Simulation summary

HSEsol gives trigonal CrMgTeO6 (P312) (remark: doubtful) a calculated band-gap energy of 1.52 eV.
SevenNet-0 (machine-learned potential) predicts that rhombohedral TaHf3N3 (R3m) (constrained to the Hf3ZrN3 lattice) (remark: without LO-TO splitting) has an ω_max(Γ) of 468 1/cm.
DFT-r2SCAN gives cubic ZnCu4Sc (F-43m) a reflectance at 450 nm of 56 %, a reflectance at 550 nm of 64 %, a reflectance at 633 nm of 66 % and a reflectance at 650 nm of 68 %.
DFT-HSE06 gives TlCu2SbS4 (Ama2) a calculated band-gap energy of 2.01 eV.
DFT-r2SCAN predicts that NaAg3O2 (Ibam) has a position of the strongest infrared absorption band of 477 1/cm, an IR intensity of the most intense mode of 536 km/mol, a total infrared intensity of 1543 km/mol and a maximum polar-mode LO frequency ωLO of 544 1/cm.
DFT-r2SCAN gives the Si 2p XPS peak of delta-Al3FeSi2 (Pbcn) (reference: silicon, in space group 227) a binding energy below the Fermi energy of 98.95 eV, a chemical shift of the core level of 0.16 eV, an initial-state BE shift of 0.59 eV and a final-state screening contribution to the chemical shift of -0.43 eV.
r2SCAN with HSE06's shift gives Te49S35Sb16 glass (remark: a learned potential made the glass) a RI at 1550 nm of 4.048.
vdW-DF2 predicts that rhombohedral Sn2Na3ClF6 (R-3c) has an average volume per atom of 18.5 Å3/atom.
r2SCAN+SOC gives orthorhombic MoTa2N3(110) (Pmc2_1) (slab thickness = 8.2 Å) a work function φ of 3.82 eV.
r2SCAN+U predicts that monoclinic FeZnSi2O6 (C2/c) has an elastic shear modulus of 53.7 GPa, a modulus of elasticity of 136 GPa, a Poisson's ratio ν of 0.26, a volumetric mass density of 4.01 g cm⁻³, a K of 84.2 GPa and a universal anisotropy index A^U of 1.1.
DFT-r2SCAN gives cubic SnCuIrTi (F-43m) an electron DOS effective mass of 4.8 m0, a conduction band effective density of states Nc at room temperature of 2.6e+20 per cm³, a CB1–CB2 separation of 0.28 eV, a valence-band hole effective mass of 0.80 m0, a m*_DOS,h of 7.7 m0 and a Nv at room temperature of 5.4e+20 per cm³.
r2SCAN with HSE06 band edges predicts that N on S's site in Ag2Ga2Se3S (C2) has an acceptor level (−/0) above Ev of 0.53 eV and an acceptor level (−/0) below Ec of 1.11 eV.